DFT results

formula  symmetry  functional  result
La17Bi6GaO36  P1  r2SCANh  unit cell volume (60 atoms) 1071 Å³
SbAu3  Pmmn  DFT-HSE06  unit-cell volume 158.3 Å³; number of atoms in the cell 8
Ag2GeTe3  Cc  r2SCAN+rVV10  cell volume V (24 atoms) 732.0 Å³
LTB  I41cd  PET-MAD (a learned potential that was trained on r2SCAN), at its own relaxed structure and not DFT's  conventional cell volume (Z = 8) 933.9 Å³; volume per atom 8.980 Å³
CsHS2O7  P-1  SevenNet-0+D3(BJ) (machine-learned potential)  unit cell volume 341.4 Å³; number of formula units Z 2
SrPd6Sn4  P-6m2  r2SCAN+rVV10  volume of the conventional unit cell (Z = 1) 212.9 Å³
zinc diselenide  P-421m  r2SCAN+D4  cell volume 147.1 Å³; number of formula units Z 2; volume per atom 24.51 Å³
Cs3HgInTeS3  P21/c  DFT-r2SCAN  unit cell volume 1377 Å³; number of formula units Z 4